DFT results

Calculations on ThCoSn in P-62m with r2SCAN yield a mass density of 10.80 g/cm³, a formation energy with respect to competing phases of -3 meV per atom, an energy of cohesion of 5.08 eV per atom and a density of states at the Fermi level of 0.27 per eV per atom. Calculations on amorphous Sb50P11Se39 with r2SCAN+rVV10 (remark: a learned potential made the glass) yield a ρ of 5.348 g/cm³, an E of 26.181 GPa, an average coordination number of 2.773, a mean bond length of 2.679 Å and a formation energy per atom (E_form) of -0.052 eV per atom. With r2SCAN, we obtain for tetragonal SrAg8Al4 in #139 a mass density of 7.44 g/cm³, a formation energy with respect to competing phases of -8 meV per atom, an energy of cohesion of 3.19 eV per atom and a density of states at the Fermi level of 0.28 per eV per atom. With r2SCAN, we obtain for Ba2BiNbO6 in R-3 a mass density of 7.08 g/cm³. Calculations on CdH4O2Br2 in C2/m with PBEsol yield a mass density of 3.308 g/cm³, a ⟨d_NN⟩ of 1.425 Å, a lattice constant a of 9.407 Å, a lattice constant b of 9.124 Å, a c-axis lattice parameter of 3.970 Å and a conventional unit cell angle β of 114.8 degrees. With r2SCAN, we obtain for cubic NiRhCuSb in #216 (remark: elastically unstable) a mass density of 10.3 g/cm³. With r2SCAN+rVV10, we obtain for a-(Ta2O5)0.408(GeO2)0.423(ZrO2)0.169 (remark: a learned potential made the glass) a ρ of 6.153 g/cm³, an E of 72.571 GPa, an average cation coordination of 5.200, a mean bond length of 1.918 Å and a formation energy per atom (E_form) of -2.709 eV per atom. With r2SCAN+rVV10, we obtain for monoclinic Ag3Ru4Te8SBr in #4 a mass density of 8.01 g/cm³, a formation energy with respect to competing phases of 75 meV per atom and an energy of cohesion of 3.89 eV per atom. Calculations on rhombohedral Sr2NiSi in #160 with r2SCAN+rVV10 yield a mass density of 3.62 g/cm³, a formation energy with respect to competing phases of 61 meV per atom, an energy of cohesion of 3.76 eV per atom and a density of states at the Fermi level of 0.93 per eV per atom. With r2SCAN, we obtain for tetragonal Rh3Ir5 in #123 a mass density of 18.79 g/cm³, a formation energy with respect to competing phases of 12 meV per atom, an energy of cohesion of 6.51 eV per atom and a density of states at the Fermi level of 0.99 per eV per atom. With r2SCAN, we obtain for orthorhombic Hf4GaSn in #57 (2 + 2 superlattice) a mass density of 12.02 g/cm³, a ⟨d_NN⟩ of 2.808 Å, a lattice constant a of 13.57 Å, a lattice constant b of 6.779 Å, a c-axis lattice parameter of 5.422 Å and a mean bond length at the Sn site for 10-fold coordination of 2.921 Å. With r2SCAN+rVV10, we obtain for amorphous Sn57Ga33Zn10 oxide (remark: a learned potential made the glass) a ρ of 6.21 g/cm³. Calculations on trigonal Nb7N9 in #152 with r2SCAN yield a mass density of 7.05 g/cm³, a formation energy with respect to competing phases of 14 meV per atom and an energy of cohesion of 6.73 eV per atom. With r2SCAN+rVV10, we obtain for a-As41Te59 (remark: a learned potential made the glass) a ρ of 5.383 g/cm³, an average coordination number of 2.49, a mean bond length of 2.659 Å and a formation energy per atom (E_form) of 0.116 eV per atom. Calculations on orthorhombic ordered Hg0.25Zn0.75S in #38 (Imm2 order) with HSE06 yield a mass density of 5.095 g/cm³, a ⟨d_NN⟩ of 2.375 Å, a lattice constant a of 3.913 Å, a lattice constant b of 7.855 Å and a c-axis lattice parameter of 11.13 Å. With r2SCAN+U, we obtain for orthorhombic Cr2SiO4 in #70 a mass density of 4.23 g/cm³ and a formation energy with respect to competing phases of 90 meV per atom. Calculations on Rh2O3(II)-type Fe2O3 with r2SCAN+U yield a mass density of 5.38 g/cm³ and a formation energy with respect to competing phases of 58 meV per atom. As measured, Fe2O3 (hematite, R-3c) has a density of 5.25 g/cm³. Calculations on amorphous Co71Mo6B5P18 alloy with r2SCAN (remark: a learned potential made the glass) yield a ρ of 8.16 g/cm³. With r2SCAN+rVV10, we obtain for monoclinic HgZn2S3 in #9 a mass density of 5.57 g/cm³, a formation energy with respect to competing phases of 21 meV per atom and an energy of cohesion of 2.92 eV per atom. Calculations on orthorhombic Ag2O3 in #43 with r2SCAN yield a mass density of 7.00 g/cm³, a formation energy with respect to competing phases of 82 meV per atom and an energy of cohesion of 2.88 eV per atom. In experiments on it, the density is 7.084 g/cm³. With r2SCAN+rVV10, we obtain for a-(Ga2O3)0.333(SnO2)0.307(ZnO)0.24(ZrO2)0.12 (remark: a learned potential made the glass) a ρ of 5.66 g/cm³. Calculations on rhombohedral Sc3GaO6 in #148 with r2SCAN yield a mass density of 4.39 g/cm³, a formation energy with respect to competing phases of 11 meV per atom and an energy of cohesion of 6.60 eV per atom. With r2SCAN, we obtain for LiGaAs2O7 in C2 a mass density of 4.52 g/cm³, a formation energy with respect to competing phases of -3 meV per atom and an energy of cohesion of 4.41 eV per atom. When LiGaAs2O7 (monoclinic) is measured, the density is 4.543 g/cm³ (X-ray density from lattice parameters). Calculations on Mg3B4O in R-3m with r2SCAN yield a mass density of 2.88 g/cm³, a formation energy with respect to competing phases of 28 meV per atom, an energy of cohesion of 4.94 eV per atom and a density of states at the Fermi level of 0.18 per eV per atom. Calculations on 2H-LiNbS2 with r2SCAN+rVV10 yield a mass density of 4.34 g/cm³, a formation energy with respect to competing phases of -66 meV per atom and an energy of cohesion of 5.16 eV per atom. Calculations on orthorhombic ordered ZnS0.75Se0.25 in #38 with r2SCAN+rVV10 yield a mass density of 4.757 g/cm³, a ⟨d_NN⟩ of 2.439 Å, a lattice constant a of 7.047 Å, a lattice constant b of 3.506 Å, a c-axis lattice parameter of 12.34 Å and an average distance from the Zn site to its 5 nearest neighbors of 2.505 Å. Calculations on tetragonal WPtRu in #129 with r2SCAN yield a mass density of 17.85 g/cm³, a ⟨d_NN⟩ of 2.663 Å, a lattice constant a of 2.717 Å, a c-axis lattice parameter of 12.10 Å and an average distance from the Ru site to its 12 nearest neighbors of 2.713 Å. Calculations on monoclinic Pb2SnTa4O13 in #8 with PBEsol yield a mass density of 8.26 g/cm³ and a formation energy with respect to competing phases of 5 meV per atom. Calculations on orthorhombic Ca2Pb in #62 with r2SCAN yield a mass density of 4.88 g/cm³, a formation energy with respect to competing phases of -88 meV per atom and an energy of cohesion of 3.05 eV per atom. With r2SCAN, we obtain for cubic La2Rh2O7 in #227 a mass density of 6.91 g/cm³, a formation energy with respect to competing phases of 25 meV per atom, an energy of cohesion of 5.73 eV per atom and a density of states at the Fermi level of 0.25 per eV per atom. With r2SCAN, we obtain for monoclinic La2CuPdO6 in #14 a mass density of 7.34 g/cm³. Calculations on rhombohedral Ca2Hf2N3 in #166 with r2SCAN yield a mass density of 7.46 g/cm³, a formation energy with respect to competing phases of 73 meV per atom, an energy of cohesion of 6.02 eV per atom and a density of states at the Fermi level of 0.30 per eV per atom.